Compound; Space group; Functional; Result
Ag3Ru(NH3)6(CN)6·2H2O; P-1; r2SCAN+rVV10; "number of 2p electrons per oxygen atom in filled states 5.0; centroid of the occupied O 2p PDOS (E_VBM = 0) -4.77 eV; number of 2p electrons per nitrogen atom in filled states 4.0; centroid of the occupied N 2p PDOS (E_VBM = 0) -5.01 eV; number of 1s electrons per hydrogen atom in filled states 0.4; centroid of the occupied H 1s PDOS (E_VBM = 0) -7.59 eV"
Sn3InMg2; Cmmm; r2SCAN meta-GGA; "number of 5s electrons per indium atom in filled states 1.4; occupied In 5s band center relative to the Fermi level -4.92 eV; number of 5p electrons per indium atom in filled states 2.0; occupied In 5p band center relative to the Fermi level -4.08 eV; number of 5s electrons per tin atom in filled states 1.7; occupied Sn 5s band center relative to the Fermi level -6.93 eV"
Sn2In2Pd; I41/amd; r2SCAN meta-GGA; "number of 5s electrons per tin atom in filled states 1.5; occupied Sn 5s band center relative to the Fermi level -6.92 eV; number of 5p electrons per tin atom in filled states 2.4; occupied Sn 5p band center relative to the Fermi level -3.42 eV"
ZnPt12Rh3; P4/mmm; r2SCAN meta-GGA; "number of 4d electrons per rhodium atom in filled states 8.2; occupied Rh 4d band center relative to the Fermi level -2.65 eV; number of 5d electrons per platinum atom in filled states 8.9; occupied Pt 5d band center relative to the Fermi level -3.57 eV; number of 3d electrons per zinc atom in filled states 10; occupied Zn 3d band center relative to the Fermi level -7.23 eV"
C12H10CuN6O3; P-1; r2SCAN+rVV10; "number of 2p electrons per nitrogen atom in filled states 3.4; centroid of the occupied N 2p PDOS (E_VBM = 0) -4.95 eV; number of 1s electrons per hydrogen atom in filled states 0.6; centroid of the occupied H 1s PDOS (E_VBM = 0) -6.77 eV"
ZnPdRhSr2; Imm2; r2SCAN meta-GGA; "number of 4d electrons per rhodium atom in filled states 9.0; occupied Rh 4d band center relative to the Fermi level -1.71 eV; number of 4d electrons per palladium atom in filled states 9.6; occupied Pd 4d band center relative to the Fermi level -2.89 eV; number of 3d electrons per zinc atom in filled states 10; occupied Zn 3d band center relative to the Fermi level -7.17 eV"
ZnCs4Ge2O7; P-1; r2SCAN meta-GGA; "number of 5p electrons per cesium atom in filled states 5.9; centroid of the occupied Cs 5p PDOS (E_VBM = 0) -7.38 eV; number of 3d electrons per zinc atom in filled states 9.9; centroid of the occupied Zn 3d PDOS (E_VBM = 0) -5.15 eV; number of 4s electrons per germanium atom in filled states 0.5; centroid of the occupied Ge 4s PDOS (E_VBM = 0) -6.72 eV"
SnPdAu2; P4/mmm; r2SCAN meta-GGA; "number of 5d electrons per gold atom in filled states 9.7; occupied Au 5d band center relative to the Fermi level -4.78 eV; number of 4d electrons per palladium atom in filled states 9.4; occupied Pd 4d band center relative to the Fermi level -2.83 eV; number of 5s electrons per tin atom in filled states 1.5; occupied Sn 5s band center relative to the Fermi level -7.80 eV"
Ce2CaCs2S6; C2/m; r2SCAN+rVV10; "number of 5p electrons per cesium atom in filled states 6.0; centroid of the occupied Cs 5p PDOS (E_VBM = 0) -7.41 eV; number of 5d electrons per cerium atom in filled states 2.2; number of 4f electrons per cerium atom in filled states 1.0; centroid of the occupied Ce 4f PDOS (E_VBM = 0) -0.41 eV; number of 3p electrons per sulfur atom in filled states 4.8"
C12H8AgAsF6N4S; P-1; r2SCAN+rVV10; "number of 3p electrons per sulfur atom in filled states 3.6; centroid of the occupied S 3p PDOS (E_VBM = 0) -4.76 eV; number of 2p electrons per fluorine atom in filled states 5.4; centroid of the occupied F 2p PDOS (E_VBM = 0) -5.53 eV"
In3Pd6Mn; P21/m; r2SCAN meta-GGA; "number of 3d electrons per manganese atom in filled states 5.4; occupied Mn 3d band center relative to the Fermi level -3.47 eV; number of 4d electrons per palladium atom in filled states 9.4; occupied Pd 4d band center relative to the Fermi level -3.05 eV; number of 5s electrons per indium atom in filled states 1.1; occupied In 5s band center relative to the Fermi level -6.50 eV"
CoCu2Sr2O7; P1; r2SCAN+U; "number of 3d electrons per copper atom in filled states 9.0; occupied Cu 3d band center relative to the Fermi level -3.06 eV; number of 3d electrons per cobalt atom in filled states 6.9; occupied Co 3d band center relative to the Fermi level -4.80 eV; number of 2p electrons per oxygen atom in filled states 5.0; occupied O 2p band center relative to the Fermi level -2.75 eV"
Sn2InTe4; I-42d; r2SCAN+rVV10; "number of 5s electrons per tellurium atom in filled states 1.8; occupied Te 5s band center relative to the Fermi level -11.13 eV; number of 5p electrons per tellurium atom in filled states 4.3; occupied Te 5p band center relative to the Fermi level -2.54 eV"
SnIn4Ca3; Cmcm; r2SCAN meta-GGA; "number of 5s electrons per indium atom in filled states 1.2; occupied In 5s band center relative to the Fermi level -6.21 eV; number of 5p electrons per indium atom in filled states 2.5; occupied In 5p band center relative to the Fermi level -2.95 eV; number of 5s electrons per tin atom in filled states 1.5; occupied Sn 5s band center relative to the Fermi level -7.50 eV"
Tl2SeBr4Cl2; I4/mmm; r2SCAN+rVV10; "number of 6s electrons per thallium atom in filled states 2.0; centroid of the occupied Tl 6s PDOS (E_VBM = 0) -3.25 eV; number of 6p electrons per thallium atom in filled states 0.7; number of 4p electrons per selenium atom in filled states 3.1; number of 4p electrons per bromine atom in filled states 5.2; centroid of the occupied Br 4p PDOS (E_VBM = 0) -1.49 eV"
SiAs2; Pnma; r2SCAN+rVV10; "number of 3p electrons per silicon atom in filled states 2.4; number of 4s electrons per arsenic atom in filled states 1.7; centroid of the occupied As 4s PDOS (E_VBM = 0) -10.38 eV; number of 4p electrons per arsenic atom in filled states 3.4; centroid of the occupied As 4p PDOS (E_VBM = 0) -3.23 eV"
C2H10Co2F4N2O6P2; C2/c; r2SCAN+rVV10; "number of 2p electrons per nitrogen atom in filled states 3.7; centroid of the occupied N 2p PDOS (E_VBM = 0) -8.52 eV; number of 1s electrons per hydrogen atom in filled states 0.5; centroid of the occupied H 1s PDOS (E_VBM = 0) -7.53 eV; number of 3d electrons per cobalt atom in filled states 7.2; centroid of the occupied Co 3d PDOS (E_VBM = 0) -2.00 eV"
SnCdK2Cl6; R3; r2SCAN+rVV10; "number of 5p electrons per tin atom in filled states 1.3; number of 3p electrons per chlorine atom in filled states 5.6; centroid of the occupied Cl 3p PDOS (E_VBM = 0) -2.62 eV"
AlPt5Mg4; P4/mmm; r2SCAN meta-GGA; "number of 5d electrons per platinum atom in filled states 9.3; occupied Pt 5d band center relative to the Fermi level -3.60 eV; number of 3p electrons per aluminum atom in filled states 2.4; occupied Al 3p band center relative to the Fermi level -5.09 eV"
BiK2Cs; Fm-3m; r2SCAN+rVV10; "number of 5p electrons per cesium atom in filled states 6.0; centroid of the occupied Cs 5p PDOS (E_VBM = 0) -10.16 eV; number of 3p electrons per potassium atom in filled states 6.0; centroid of the occupied K 3p PDOS (E_VBM = 0) -14.99 eV; number of 6s electrons per bismuth atom in filled states 1.8; centroid of the occupied Bi 6s PDOS (E_VBM = 0) -8.95 eV"
C3H12NNaO8P2; P-1; r2SCAN+rVV10; "number of 2p electrons per carbon atom in filled states 2.9; centroid of the occupied C 2p PDOS (E_VBM = 0) -5.10 eV; number of 3p electrons per phosphorus atom in filled states 1.3; centroid of the occupied P 3p PDOS (E_VBM = 0) -5.35 eV; number of 2p electrons per oxygen atom in filled states 5.0; centroid of the occupied O 2p PDOS (E_VBM = 0) -3.33 eV"
Pd6Sb2As; P-62m; r2SCAN meta-GGA; "number of 4d electrons per palladium atom in filled states 9.3; occupied Pd 4d band center relative to the Fermi level -3.39 eV; number of 5s electrons per antimony atom in filled states 1.6; occupied Sb 5s band center relative to the Fermi level -10.36 eV; number of 5p electrons per antimony atom in filled states 3.3; occupied Sb 5p band center relative to the Fermi level -4.73 eV"
SnCuRuNb; F-43m; r2SCAN meta-GGA; "number of 4d electrons per niobium atom in filled states 4.3; centroid of the occupied Nb 4d PDOS (E_VBM = 0) -2.63 eV; number of 4d electrons per ruthenium atom in filled states 7.5; centroid of the occupied Ru 4d PDOS (E_VBM = 0) -2.54 eV; number of 3d electrons per copper atom in filled states 9.7; centroid of the occupied Cu 3d PDOS (E_VBM = 0) -3.32 eV"
ordered K2AuSb0.5As0.5; Amm2; r2SCAN+rVV10; "number of 5p electrons per antimony atom in filled states 4.4; centroid of the occupied Sb 5p PDOS (E_VBM = 0) -1.45 eV; number of 4s electrons per arsenic atom in filled states 1.8; centroid of the occupied As 4s PDOS (E_VBM = 0) -9.98 eV; number of 4p electrons per arsenic atom in filled states 4.4; centroid of the occupied As 4p PDOS (E_VBM = 0) -1.56 eV"
FeMnLaSrO6; Pmma; r2SCAN+U; "number of 3d electrons per iron atom in filled states 5.6; centroid of the occupied Fe 3d PDOS (E_VBM = 0) -5.54 eV; number of 2p electrons per oxygen atom in filled states 5.0; centroid of the occupied O 2p PDOS (E_VBM = 0) -2.68 eV"
Hf5ZrN5; C2/m; r2SCAN meta-GGA; "number of 5d electrons per hafnium atom in filled states 2.6; occupied Hf 5d band center relative to the Fermi level -3.67 eV; number of 4d electrons per zirconium atom in filled states 2.5; occupied Zr 4d band center relative to the Fermi level -4.41 eV; number of 2p electrons per nitrogen atom in filled states 4.1; occupied N 2p band center relative to the Fermi level -5.64 eV"
InAcO3; Pnma; r2SCAN meta-GGA; "number of 5f electrons per actinium atom in filled states 0.4; centroid of the occupied Ac 5f PDOS (E_VBM = 0) -1.87 eV; number of 2p electrons per oxygen atom in filled states 4.9; centroid of the occupied O 2p PDOS (E_VBM = 0) -1.50 eV"
Zn2IrMn; I4/mmm; r2SCAN meta-GGA; "number of 3d electrons per manganese atom in filled states 5.6; occupied Mn 3d band center relative to the Fermi level -3.33 eV; number of 5d electrons per iridium atom in filled states 8.5; occupied Ir 5d band center relative to the Fermi level -2.76 eV; number of 3d electrons per zinc atom in filled states 10; occupied Zn 3d band center relative to the Fermi level -7.58 eV"
KAgPu2Cl8; P2/m; r2SCAN+U; "number of 3p electrons per potassium atom in filled states 6.0; centroid of the occupied K 3p PDOS (E_VBM = 0) -12.25 eV; number of 4d electrons per silver atom in filled states 9.9; centroid of the occupied Ag 4d PDOS (E_VBM = 0) -1.64 eV; number of 6d electrons per plutonium atom in filled states 1.7; number of 5f electrons per plutonium atom in filled states 5.2"
CoSrC; P21/c; r2SCAN meta-GGA; "number of 3d electrons per cobalt atom in filled states 7.9; occupied Co 3d band center relative to the Fermi level -2.15 eV; number of 2p electrons per carbon atom in filled states 3.6; occupied C 2p band center relative to the Fermi level -3.78 eV"
PaHBr2; P63/mmc; r2SCAN+rVV10; "number of 4p electrons per bromine atom in filled states 5.1; occupied Br 4p band center relative to the Fermi level -5.28 eV"
Y6Fe2Au; Immm; r2SCAN meta-GGA; "number of 4d electrons per yttrium atom in filled states 2.1; occupied Y 4d band center relative to the Fermi level -1.38 eV; number of 3d electrons per iron atom in filled states 6.8; occupied Fe 3d band center relative to the Fermi level -2.21 eV; number of 5d electrons per gold atom in filled states 9.5; occupied Au 5d band center relative to the Fermi level -4.80 eV"